Calculations on monoclinic NiSbSe4 (P2/m) with PBEsol yield a volume of the conventional unit cell of 124.5 Å³ and a number of formula units Z of 1. With MACE-MPA-0 (machine-learned potential), we obtain for ilmenite (TiFeO3) a volume of the conventional unit cell (hexagonal axes) of 331.7 Å³ and a number of formula units Z of 6. With SevenNet-l3i5 (machine-learned potential), we obtain for orthorhombic Hg3Mg2S4Se (Imm2) a volume of the conventional unit cell of 422.4 Å³ and a number of formula units Z of 2. With r2SCAN, we obtain for orthorhombic Y2CoRh3B4C2 (C222) a volume of the conventional unit cell (Z = 2) of 284.4 Å³. Calculations on orthorhombic In2O3 (Fdd2) with PBE (remark: doubtful) yield a volume of the conventional unit cell (40 atoms) of 511.3 Å³. Calculations on rhombohedral MgGePAs (R3m) with r2SCAN+SOC yield a volume of the conventional unit cell (hexagonal axes) of 286.9 Å³ and a number of formula units Z of 3. Calculations on monoclinic Pt4SiGe3 (Pm) with PET-OMat-S (machine-learned potential) yield a volume of the conventional unit cell (8 atoms) of 131.6 Å³. Calculations on monoclinic Ba3MgO4 (P2_1/m) with r2SCAN yield a volume of the conventional unit cell (16 atoms) of 288.2 Å³. Calculations on scheelite-type PbWO4 with PBE+U yield a volume of the conventional unit cell of 376.6 Å³, a number of atoms in the cell of 24 and a volume per atom of 15.69 Å³. Calculations on monoclinic Pt2Ni2GeSi3 (Pm) with PBE yield a volume of the conventional unit cell of 113.4 Å³ and a number of formula units Z of 1. Calculations on CsGaS2-mC16 with MACE-MPA-0+D3(BJ) (machine-learned potential) yield a volume of the conventional unit cell (Z = 4) of 491.5 Å³ and a volume per atom of 30.72 Å³. Calculations on Cs2NaTa3O9 (P-3m1) with r2SCAN+D3(BJ)-ATM yield a volume of the conventional unit cell of 199.3 Å³ and a number of formula units Z of 1.